{"formula": "cubic CdCr2Se4", "sg": "Fd-3m", "case": "on the lattice of CdCr2S4", "xc": "DFT (PBEsol)", "nearest-neighbor distance averaged over all atoms [Å]": 2.411, "average distance from the Se site to its 4 nearest neighbors [Å]": 2.416}
{"formula": "monoclinic PdPt5", "sg": "C2/m", "xc": "SG4", "DOS within ~0.2 eV of E_F [states/eV per atom]": 1.757}
{"formula": "orthorhombic AlNi2Sc6", "sg": "Immm", "xc": "DFT (r2SCAN)", "occupation n_3d per Sc atom": 1.8, "scandium 3d band centre (filled states only, Fermi level at zero) [eV]": -1.41, "occupation n_3d per Ni atom": 8.9, "nickel 3d band centre (filled states only, Fermi level at zero) [eV]": -2.33, "occupation n_3p per Al atom": 2.9, "aluminum 3p band centre (filled states only, Fermi level at zero) [eV]": -1.91}
{"formula": "Sc2VO4(AsO4)", "sg": "I-4m2", "case": "at 600 K", "xc": "DFT (r2SCAN)", "cubic anharmonic force as a percentage of the harmonic force at classical thermal displacements": 20, "percent 4-phonon contribution to τ⁻¹ of heat-carrying phonons": 19, "percentage contribution of tunneling to thermal conductivity": 35}
{"formula": "orthorhombic ordered LaSb0.25As0.75", "sg": "Pmmm", "xc": "r2SCAN+rVV10", "closest La–As contact distance [Å]": 3.06, "closest La–Sb contact distance [Å]": 3.14}
{"formula": "alpha-SeSn", "case": "+6.75% shear strain between [010] and [100]", "experiment": "unstrained SeSn (Pnma): band gap 0.9 eV (approximate)", "xc": "r2SCANh", "theoretical electronic band gap [eV]": 1.24}
{"formula": "triclinic As12Be8P4PbSn7", "sg": "P1", "case": "(032) surface plane", "xc": "DFT (r2SCAN)", "γ_surf [J/m^2]": 0.87}
{"formula": "CaYSe2", "sg": "P4/mmm", "xc": "optB88-vdW", "DOS within ~0.4 eV of E_F [states/eV per atom]": 0.318}
{"formula": "orthorhombic Cu3GeLa4", "sg": "Pmm2", "xc": "DFT (PBEsol)", "remark": "without LO-TO splitting", "highest Γ-point phonon frequency [cm-1]": 182}
{"formula": "trigonal S2Te", "sg": "P-3m1", "xc": "r2SCAN+D3(BJ)", "G_VRH [GPa]": 21.13, "Young's modulus (Voigt–Reuss–Hill average) [GPa]": 52.08, "total-energy difference E − E_P212121 [meV per atom]": -63.21, "ν_VRH": 0.232}
{"formula": "rhombohedral AgNi8Y3", "sg": "R3m", "xc": "DFT (r2SCAN)", "remark": "metallic, and in good metals electrons carry most of the heat", "Pugh's ratio B/G": 2.35, "longitudinal sound velocity v_L [km/s]": 5.12, "transverse sound velocity [km/s]": 2.67, "average elastic wave velocity v_m [km/s]": 2.98, "Debye temperature [K]": 364, "minimum lattice contribution to the thermal conductivity [W m-1 K-1]": 0.98}
{"formula": "monoclinic KO2", "sg": "P21/c", "experiment": "KO2 (I4/mmm): formation enthalpy -284.9 kJ/mol (298.15 K)", "xc": "DFT (r2SCAN)", "ΔH_f [eV atom⁻¹]": -0.94}
{"formula": "orthorhombic Ga6O14Sr5", "sg": "Cmc21", "case": "(221) surface plane", "xc": "DFT (r2SCAN)", "γ_surf [J/m^2]": 1.08}
{"formula": "Hf2Mn2Al3", "sg": "P6/mmm", "xc": "r2SCAN+SOC", "remark": "not the ground state", "DOS within ~0.4 eV of E_F [states/eV per atom]": 0.672, "maximum local spin moment [Bohr magnetons]": 3.726, "maximum absolute m_orb over all atomic sites [Bohr magnetons]": 0.042}
{"formula": "orthorhombic AlBa2ScSe5", "sg": "Cmc21", "xc": "r2SCAN + SOC", "spin splitting of the valence band [meV]": 0.00, "conduction band spin-splitting energy [meV]": 0.00}
{"formula": "orthorhombic In3Sc4Te", "sg": "Cmmm", "xc": "hybrid DFT (HSE06)", "DOS within ~0.2 eV of E_F [states/eV per atom]": 0.505}